DFT results

1. AlB2-type VB$_{2}$ (P6/mmm): DFT (PBEsol) Debye characteristic temperature from elastic data 1160 K; vs experiment: Debye temperature 693 K (calorimetric, low-temperature heat capacity)